DFT results

Ba<sub>2</sub>CaCo<sub>2</sub>O<sub>6</sub> (R-3m) | r2SCAN+U shifted to the HSE06 gap | refractive index at 589 nm (across c): 2.09 | refractive index at 589 nm (along c): 1.83
Ba3AlBi3 (Cmce) | r2SCAN+rVV10 shifted to the HSE06 gap | refractive index at 589 nm (along a): 3.64 | refractive index at 589 nm (along b): 3.86 | refractive index at 589 nm (along c): 3.78
As<sub>4</sub>Se<sub>2</sub>S<sub>3</sub> (C2/c) | r2SCAN+rVV10 shifted to the HSE06 gap | refractive index at 589 nm (nearly perpendicular to the ab plane): 3.09 | refractive index at 589 nm (along b): 3.30 | refractive index at 589 nm (at 8° from a): 4.46
Cr4OF11 (P-1) | r2SCAN+U shifted to the HSE06 gap | refractive index at 589 nm (at 36° from c): 1.67 | refractive index at 589 nm (along a): 1.68 | refractive index at 589 nm (at 42° from b): 2.14
C7H5CuN3O2 (Pnma) | r2SCAN+rVV10 shifted to the HSE06 gap | refractive index at 589 nm (along a): 1.88 | refractive index at 589 nm (along b): 1.88 | refractive index at 589 nm (along c): 1.82
TbAsO4 (I41/amd) | r2SCAN shifted to the HSE06 gap | refractive index at 589 nm (across c): 1.78 | refractive index at 589 nm (along c): 1.87
neptunocene (C<sub>16</sub>H<sub>16</sub>Np) | r2SCAN+rVV10 shifted to the HSE06 gap | refractive index at 589 nm (along b): 1.95 | refractive index at 589 nm (at 3° from c): 1.95 | refractive index at 589 nm (nearly perpendicular to the bc plane): 2.01